{"formula": "NaLiTeSe3", "sg": "P2_1/m", "xc": "r²SCAN+rVV10", "electron effective mass [electron masses]": 0.24}
{"formula": "K2Pb(BO3)2", "sg": "R-3m", "xc": "r2SCAN", "electron effective mass [electron masses]": 0.38}
{"formula": "MgHgS2", "sg": "R-3m", "xc": "GLLB-SC", "electron effective mass [electron masses]": 0.32}
{"formula": "SrCo3(CO3)4", "sg": "R3", "xc": "r²SCAN+U", "electron effective mass [electron masses]": 29.00}
{"formula": "LaCu2InO4", "sg": "P-3m1", "xc": "HSE12s+SOC", "electron effective mass [electron masses]": 0.48}
{"formula": "BaCaAl4O8", "sg": "P-31m", "xc": "r2SCAN", "electron effective mass [electron masses]": 0.42}
{"formula": "Cs2LiSb", "sg": "Cmcm", "xc": "rMGGAC", "electron effective mass [electron masses]": 0.38}
{"formula": "Rb3Cr(OH)6", "sg": "R-3c", "xc": "r²SCAN+U", "electron effective mass [electron masses]": 0.55}